Calculated properties

r²SCAN run on monoclinic Be₂O₃Zn (space group Cc) finished: unit cell volume = 198.0 Å³, number of formula units Z = 4, volume per atom = 8.250 Å³
r²SCAN run on orthorhombic In₁₈MoN₂₀ (space group Pmn2₁) finished: unit cell volume (78 atoms) = 1229 Å³
PET-OMat-S (machine-learned potential) run on orthorhombic CrCuK₄S₄ (space group I222) finished: unit cell volume (20 atoms) = 528.1 Å³
PET-MAD-S 1.6 (machine-learned potential) run on TaIrP (space group Pnma) finished: unit cell volume = 171.6 Å³, number of atoms in the cell = 12
DFT-LDA run on rhombohedral F₆NiSn (space group R-3) finished: unit cell volume (hexagonal axes) = 280.8 Å³, number of atoms in the cell = 24, volume per atom = 11.70 Å³
MACE-MPA-0 (machine-learned potential) run on Fe2Co2PdNi (space group P4/mmm) finished: unit cell volume = 73.47 Å³, number of formula units Z = 1
r2SCAN+SOC run on cubic C₂P₄Si (space group Pn-3m) finished: unit cell volume (Z = 2) = 695.4 Å³
GGA-PBEsol run on cubic AuRb (space group Pm-3m) finished: unit cell volume = 65.12 Å³, number of formula units Z = 1, volume per atom = 32.56 Å³
r2SCAN+rVV10 run on orthorhombic NbOTe (space group Pmmn) finished: unit cell volume (6 atoms) = 125.7 Å³
optB88-vdW run on YPtSb (space group F-43m) finished: unit cell volume = 293.6 Å³, number of formula units Z = 4
PBE+D3(BJ) run on AlB7P8 (space group Pmm2) finished: unit cell volume = 256.1 Å³, number of formula units Z = 1
r²SCAN run on monoclinic O₅Te₂ (space group P2₁) finished: unit cell volume = 198.2 Å³, number of atoms in the cell = 14